Simulation summary

Q: What does DFT-r2SCAN give for Sr2CaPd4Ga3 (space group P-4m2)?
A: The energy above hull is 50 meV/atom, the cohesive energy is 3.78 eV/atom, the states at Fermi level is 0.53 per eV per atom, the unenhanced Sommerfeld coefficient is 12.6 mJ/(mol K²) and the density is 6.57 g/cm³.

Q: What does DFT-r2SCAN give for Au$_4$CaGa$_4$ (space group P4$_2$/nmc, #137)?
A: The energy above hull is 61 meV/atom, the cohesive energy is 3.39 eV/atom, the states at Fermi level is 0.35 per eV per atom, the unenhanced Sommerfeld coefficient is 7.47 mJ/(mol K²), the density is 10.4 g/cm³ and the formation energy with spin-orbit coupling is -0.393 eV/atom.

Q: What does r2SCAN, harmonic give for CoGaGe$_2$ (space group P$\bar{3}$m1, #164)?
A: The ratio of the lowest phonon gap's upper edge to its lower (1 if there is no gap) by r2SCAN is 1.09, the zero-point energy by r2SCAN is 33.0 meV per atom and the vibrational entropy at 298 K by r2SCAN is 126.8 J/(mol K).

Task: estimate the PBEsol+DMFT result for CoP$_2$RuZr (space group I$\bar{4}$m2, #119).
Answer: electronic heat capacity coefficient γ 5.760 mJ/(mol K²)

Q: What does DFT-r2SCAN give for Ca$_3$CuPt$_3$ (space group Cmcm, #63)?
A: The energy above hull is 17 meV/atom, the cohesive energy is 4.74 eV/atom, the states at Fermi level is 0.38 per eV per atom, the unenhanced Sommerfeld coefficient is 6.23 mJ/(mol K²), the density is 8.56 g/cm³ and the formation energy with spin-orbit coupling is -0.819 eV/atom.

Task: estimate the PBEsol+DMFT result for Nb$_2$P$_4$Si$_4$TaW (space group I4mm, #107).
Answer: electronic heat capacity coefficient γ 6.41 mJ/(mol K²)

Q: What does DFT-r2SCAN give for Hf$_2$Ni$_4$P$_4$Zr (space group Pm, #6)?
A: The energy above hull is 82 meV/atom, the cohesive energy is 5.63 eV/atom, the states at Fermi level is 0.18 per eV per atom, the unenhanced Sommerfeld coefficient is 4.6 mJ/(mol K²), the density is 8.39 g/cm³ and the formation energy with spin-orbit coupling is -1.033 eV/atom.

Q: What does DFT-r2SCAN give for IrLa$_2$Mg$_4$Pd (space group Amm2, #38)?
A: The energy above hull is 1 meV/atom, the cohesive energy is 3.76 eV/atom, the states at Fermi level is 0.58 per eV per atom, the unenhanced Sommerfeld coefficient is 10.96 mJ/(mol K²), the density is 6.00 g/cm³ and the formation energy with spin-orbit coupling is -0.511 eV/atom.

Q: What does r2SCAN+rVV10 give for CrPt$_2$Se$_6$ (space group C2/m, #12)?
A: The isochoric heat capacity (50 K) is 64.8 J/(mol K), the isochoric heat capacity (100 K) is 144.9 J/(mol K), the isochoric heat capacity (200 K) is 198.9 J/(mol K), the isochoric heat capacity (298 K) is 212.4 J/(mol K), the isochoric heat capacity (600 K) is 221.4 J/(mol K) and the isochoric heat capacity (1000 K) is 223.2 J/(mol K).

Q: What does r2SCAN+rVV10 give for Pt$_2$SnTe$_3$ (space group P$\bar{3}$m1, #164)?
A: The energy above hull is 77 meV/atom, the cohesive energy is 4.30 eV/atom, the states at Fermi level is 0.40 per eV per atom, the unenhanced Sommerfeld coefficient is 5.70 mJ/(mol K²), the density is 10.04 g/cm³ and the formation energy with spin-orbit coupling is -0.400 eV/atom.

Task: estimate the DFT-r2SCAN result for CuPbTb (space group P6$_3$mc, #186) (remark: 4f levels left out).
Answer: energy above hull 27 meV/atom, states at Fermi level 0.12 per eV per atom, unenhanced Sommerfeld coefficient 0.87 mJ/(mol K²), density 10.61 g/cm³ and formation energy with spin-orbit coupling -0.527 eV/atom

Task: estimate the PBEsol+DMFT result for C$_2$Nb$_2$V (space group R$\bar{3}$m, #166).
Answer: electronic heat capacity coefficient γ 5.260 mJ/(mol K²)

Q: What does DFT-r2SCAN give for Al$_4$Co$_5$Nb (space group P4/mmm, #123)?
A: The energy above hull is 61 meV/atom, the cohesive energy is 4.89 eV/atom, the states at Fermi level is 0.34 per eV per atom, the unenhanced Sommerfeld coefficient is 8.0 mJ/(mol K²) and the density is 6.85 g/cm³.

Task: estimate the DFT-r2SCAN result for CrFe$_4$Ir (space group F$\bar{4}$3m, #216).
Answer: energy above hull 113 meV/atom, cohesive energy 4.88 eV/atom, states at Fermi level 0.48 per eV per atom, unenhanced Sommerfeld coefficient 6.72 mJ/(mol K²), density 10.25 g/cm³ and formation energy with spin-orbit coupling -0.001 eV/atom

Q: What does PBEsol+DMFT give for SiV (space group P2$_1$3, #198)?
A: The electronic heat capacity coefficient γ is 2.756 mJ/(mol K²).

Q: What does DFT-r2SCAN give for ZrPd (space group Cmcm)?
A: The energy above hull is 0.0 meV/atom, the cohesive energy is 5.58 eV/atom, the states at Fermi level is 0.51 per eV per atom, the unenhanced Sommerfeld coefficient is 2.40 mJ/(mol K²) and the density is 8.63 g/cm³.